1. lanthanum zinc arsenide (LaZn₃As₃) (R3̄): r²SCAN bulk over shear modulus 1.76, longitudinal sound speed 4.36 km/s, transverse sound speed 2.48 km/s, mean sound speed 2.76 km/s, Debye temperature 290 K, minimum lattice thermal conductivity 0.65 W/(m K)
2. ordered In₀.₅Ga₀.₅N (I4̄2d), missing nitrogen atom (v_N): DD-RSH-CAM (remark: further charges may be stable) transition level above valence band (+3/+2) 0.44 eV, transition level below conduction band (+3/+2) 1.16 eV, transition level above valence band (+2/+1) 0.50 eV, transition level below conduction band (+2/+1) 1.10 eV, transition level above valence band (+1/0) 1.59 eV, transition level below conduction band (+1/0) 0.01 eV